Simulation summary

Q: What does r²SCAN+rVV10 give for rhombohedral CaIn₂P₂ in R3̄m, No. 166 (T/K = 300)?
A: The cutoff frequency for 50% of the phonon heat transport is 45 cm-1 and the cutoff frequency for 90% of the phonon heat transport is 113 cm-1.